According to N12, NbCo2Zn (Fm-3m) has a near-Fermi-level density of states (DOS, window half-width ≈ 0.2 eV) of 0.740 states/eV per atom, an average electron speed at the Fermi level of 2.164 10⁵ m/s, a spin polarisation near the Fermi level of 49.15 % and a maximum site-projected spin moment of 0.487 μB.
According to PET-OMAD-S (machine-learned potential), Mg2ScPd3 (P4/mmm) (-1.5% uniaxial strain along [110]) has a volume per atom of 16.2 Å³ per atom.
According to r2SCAN meta-GGA, Ti3Ni2Pd2Sb4 (Pm) has a titanium 3d density of states at the Fermi energy per eV per titanium atom of 0.55, a nickel 3d density of states at the Fermi energy per eV per nickel atom of 0.18, a palladium 4d density of states at the Fermi energy per eV per palladium atom of 0.077, an antimony 5s density of states at the Fermi energy per eV per antimony atom of 0.006 and an antimony 5p density of states at the Fermi energy per eV per antimony atom of 0.074.
At the r2SCAN meta-GGA level, Sr$_7$H$_{12}$Br$_2$ (P$\bar{6}$) shows a maximum polar LO phonon wavenumber of 1064 cm⁻¹.
At the HSE06 hybrid DFT level, Na2SrBe2F8 (R-3m) shows a calculated E$_{gap}$ of 9.47 eV.
At the r2SCAN meta-GGA level, 8H-SiC (P63mc) (remark: One structure of this formula that might lie lower, SiC (a second form in space group R3m, with 98 atoms in its primitive cell), went uncalculated, so the energy above the hull may be too low) shows an energy above the convex hull of 0.0 meV per atom.
At the r2SCAN with HSE06 band edges level, a S self-interstitial in rocksalt MgS (Fm$\bar{3}$m) (in the growth that favours it most) shows a formation energy at the VBM for charge state +2 of 1.25 eV, a formation energy at the VBM for charge state +1 of 1.51 eV, a formation energy at the VBM for charge state 0 of 2.46 eV, a formation energy at the VBM for charge state -1 of 7.23 eV and a formation energy at the VBM for charge state -2 of 11.05 eV.
At the r2SCAN+U level, K9NaNi5O10 (I4) shows a largest local moment of 1.37 μB, a saturation magnetization of 0.00 T and an energy of the lowest non-ferromagnetic order relative to the ferromagnetic state of -7 meV per magnetic atom.
According to r2SCAN meta-GGA, Sc$_3$Ag$_2$Ga (P4/mmm) has a scandium 3d density of states at the Fermi energy per eV per scandium atom of 0.85, a silver 4d density of states at the Fermi energy per eV per silver atom of 0.062, a gallium 4s density of states at the Fermi energy per eV per gallium atom of 0.027 and a gallium 4p density of states at the Fermi energy per eV per gallium atom of 0.22.
At the HSE06 + spin-orbit coupling level, n-type carriers in K$_3$HSe$_2$O$_8$ (C2/c) shows a thermoelectric power at 900 K and a carrier density of 1e+18 cm⁻³ of -563 uV/K, a thermoelectric power at 900 K and a carrier density of 1e+19 cm⁻³ of -366 uV/K and a thermoelectric power at 900 K and a carrier density of 1e+20 cm⁻³ of -180 uV/K.
At the r2SCAN meta-GGA level, CaPd$_4$Al$_6$ (P$\bar{6}$m2) shows an imaginary dielectric function ε$_2$ (interband only) at 0.5 eV of 97, an imaginary dielectric function ε$_2$ (interband only) at 0.75 eV of 77, an imaginary dielectric function ε$_2$ (interband only) at 1 eV of 53, an imaginary dielectric function ε$_2$ (interband only) at 1.25 eV of 35, an imaginary dielectric function ε$_2$ (interband only) at 1.5 eV of 19 and an imaginary dielectric function ε$_2$ (interband only) at 2 eV of 11.
According to the study of a defect (r2SCAN, against HSE06's band edges), a substitutional O impurity at the N site in SrMg$_2$N$_2$ (P$\bar{3}$m1) has an energy of formation of the defect with the Fermi energy at the gap centre, in the growth limit that favours it of 0.41 eV.